Simulation summary

[r2SCAN+rVV10] film of Bi2TeO5(100) on BaWO4(001): work per unit area to separate the interface into two free surfaces = 0.479 J/m2, d_min (film–substrate) = 2.80 Å, dipole-induced potential shift at the interface = 0.0220 eV
[r2SCAN+rVV10] film of WS2(0001) on tetragonal BaTiO3(100): work per unit area to separate the interface into two free surfaces = 0.49 J/m2, d_min (film–substrate) = 2.85 Å, dipole-induced potential shift at the interface = -0.32 eV
[r2SCAN+rVV10] Pnma CaTiO3(100) on I-42d CuGaS2(110): work per unit area to separate the interface into two free surfaces = 1.05 J/m2, d_min (film–substrate) = 1.90 Å, dipole-induced potential shift at the interface = -1.35 eV
[r2SCAN+rVV10] film of Ca2SnO4(101) on cubic LaAlO3(110): work per unit area to separate the interface into two free surfaces = 1.40 J/m2, d_min (film–substrate) = 1.82 Å, dipole-induced potential shift at the interface = -1.12 eV